Simulation summary

Calculations on PtS₄F [P-1, No. 2] with r2SCAN+SOC yield a Seebeck coefficient at zero doping and T = 900 K of 96 uV/K.
With derived from HSE06, and from the study of self-trapping (r2SCAN, with the carrier's self-interaction removed), with any spin-orbit correction, we obtain for BiSc₃(BO₃)₄ [C2/c, No. 15] a computed E_g (incl. any SOC shift) − small electron polaron level depth of 1.66 eV.
With HSE, we obtain for a defect pair of a lithium dopant on a zinc site and an indium dopant on a zinc site in zinc oxide (ZnO) (remark: Li_Zn probably holds its hole too weakly here) a binding energy (positive means attraction) for Fermi energy at mid-gap of 0.56 eV and a binding energy (positive means attraction) for Fermi energy at the conduction band edge of 0.56 eV.
Calculations on Ta₂WMo₆ [C2/m, No. 12] with r²SCAN yield a ρλ product along the least favorable axis of 9.13 ×10⁻¹⁶ Ω m².
With r²SCAN, we obtain for La₂Ni₄AuAs₃ [P-4m2, No. 115] a DOS at E_F of 0.48 per eV per atom.
With r²SCAN, we obtain for Na₃Mg₂P₅O₁₆ [P2/c, No. 13] a per-axis rms displacement of Na atoms from equilibrium at 0 K of 0.069 Å, a per-axis rms displacement of Mg atoms from equilibrium at 0 K of 0.052 Å, a per-axis rms displacement of P atoms from equilibrium at 0 K of 0.042 Å and a per-axis rms displacement of O atoms from equilibrium at 0 K of 0.060 Å.
Calculations on InAl2NAs2 [P3m1] with r²SCAN yield a formation enthalpy of -0.47 eV atom⁻¹.
With r2SCAN+rVV10, we obtain for ScPSe₃ [R-3, No. 148] a ρλ product along the least favorable axis of 188 ×10⁻¹⁶ Ω m².
Calculations on SrLaPd5Ge2 [P4/mmm] with r²SCAN yield an average net Bader charge per Sr atom of 1.31 e, an average net Bader charge per La atom of 1.69 e, an average net Bader charge per Pd atom of -0.58 e and an average net Bader charge per Ge atom of -0.04 e.
Calculations on Sc₂MgRh₄In [P4/mmm, No. 123] with r²SCAN yield a plasma energy ħω_p of 4.3 eV, a r.m.s. band velocity at the Fermi level of 0.60 ×10⁶ m/s, a D(E_F) including both spins of 0.32 per eV per atom, an electron-phonon coupling parameter λ_ep of 0.12, an electron–phonon transport coupling constant λ_tr of 0.13 and a median phonon energy weighted by α_tr²F(ω)/ω of 17 meV.
Calculations on LaAgOS [Pcca] with r²SCAN yield a size of the S NMR quadrupolar coupling C_Q of 9.94 MHz and a S NQR frequency ν_NQR (highest line) of 5.66 MHz.
With r2SCAN+U+rVV10 shifted to the HSE06 gap, we obtain for NiHfBr₆ [P-31c, No. 163] a direct-transition absorption onset at α = 1 × 10⁴ cm⁻¹ of 3.75 eV, a computed optical absorption onset relative to E_g of 0.04 eV, a direct-transition absorption onset at α = 10 × 10⁴ cm⁻¹ of 3.90 eV, a direct absorption coefficient at 589 nm of 0.00 per μm and a limiting efficiency of a 0.5-micrometre-thick solar cell based on the direct absorption spectrum of 0.4 %.
Calculations on PtSbAs(001) surface [P2₁/c, No. 14] (9.4-Å-thick slab) with r²SCAN yield a work function of 4.92 eV.
Calculations on a lithium dopant on a mercury site in CuHg₂GaS₄ [I-4, No. 82] (Wyckoff 2c, x = 0, y = 0.5, z = 0.25, in the chemical potential limit that most favors the defect) with r2SCAN with HSE06 band edges yield a ΔE_f(q = +1) with the Fermi energy at the VBM of 1.32 eV, a ΔE_f(q = 0) with the Fermi energy at the VBM of 0.71 eV and a ΔE_f(q = -1) with the Fermi energy at the VBM of 0.74 eV.
Calculations on interstitial H in chalcopyrite ZnGeP2 [I-42d] with r2SCAN with HSE06 band edges yield a zero-phonon line (ZPL) for electron capture at q = 0 of 0.97 eV, a structural relaxation energy after a defect of charge 0 captures an electron of 0.38 eV, an average phonon energy for electron capture in charge state 0 of 96 meV, a classical NMP barrier (e⁻ capture, initial charge state 0) of 0.23 eV, a free-to-bound emission peak (radiative electron capture, initial q = 0) of 0.59 eV and a spectral width of the emission at T = 300 K (e⁻ capture, initial q = 0) of 0.46 eV.
With HSE, we obtain for lithium tetraselenophosphate (Li₃PSe₄) [I-42m, No. 121] a V/N of 23.0 Å3/atom.